According to r2SCAN+rVV10, ordered Hf$_{0.75}$Zr$_{0.25}$Se$_2$ in R$\bar{3}$m, #166 has an energy above hull (E$_{hull}$) of 9 meV/atom, a cohesive energy per atom of 5.51 eV/atom, a volumetric mass density of 6.70 g/cm3 and an E$_{form}$ (SOC) of -1.541 eV/atom.
According to hybrid DFT (HSE06), Ti2Zr4N3 in Cm (remark: doubtful: it includes the strain energy of another functional's geometry) has a heat of formation of -1.26 eV/atom.
At the DFT (r2SCAN) level, V$_6$C$_2$N in P$\bar{3}$1m, #162 shows a principal component of the electric field gradient at the nitrogen site of -0.13 ×10²¹ V/m², an electric field gradient asymmetry η at the nitrogen nucleus of 0.00, a N NQCC (absolute value) of 0.063 MHz and a highest N NQR frequency of 0.047 MHz.
According to r2SCAN+rVV10, BiAl₃Te₆ in P1, #1 has a volumetric mass density of 5.34 g/cm3, an energy relative to competing phases of 29 meV/atom and a cohesive energy per atom of 3.31 eV/atom.